First-principles data

With r2SCAN meta-GGA, we obtain for orthorhombic ordered InSn0.5Si0.5P2 (Fmm2) a phonon contribution to the entropy (T = 50 K) of 16.8 J/(mol K), a phonon contribution to the entropy (T = 100 K) of 43.6 J/(mol K), a phonon contribution to the entropy (T = 200 K) of 89.2 J/(mol K), a phonon contribution to the entropy (T = 298 K) of 122.8 J/(mol K), a phonon contribution to the entropy (T = 600 K) of 188.0 J/(mol K) and a phonon contribution to the entropy (T = 1000 K) of 238.0 J/(mol K). With r2SCAN+rVV10, we obtain for amorphous C-B-H (40 at.% B and 5 at.% H, balance C, mass density 2.944 g cm⁻³) (remark: a learned potential made the glass; the glass is under strong stress) a vibrational entropy S_vib at 300 K of 0.595 k_B per atom and a zero-point energy of 158 meV/atom. With r2SCAN meta-GGA, we obtain for trigonal Ti3VAl2C2 (P3m1) an E_coh of 5.88 eV per atom, a DOS at the Fermi level of 0.43 per eV per atom, a Sommerfeld constant without mass enhancement of 8.16 mJ/(mol K²) and a density of 4.26 g cm⁻³. With PBEsol+DMFT, we obtain for tetragonal CoPdPt2N (P4/mmm) (on the lattice of CoPdNi2N) a Sommerfeld constant of 35.385 mJ/(mol K²).